When Ca2AuBi (P4/mmm) is calculated with r2SCAN+rVV10, the computed band gap is 0.00 eV.
We ran PET-MAD-S 1.6 (machine-learned potential) on hexagonal Zr<sub>2</sub>N<sub>2</sub>Te (P6<sub>3</sub>/mmc) (+2% equibiaxial strain in (0001)) and found that its lowest optical phonon at the zone centre (negative if imaginary) is 62.80 cm⁻¹.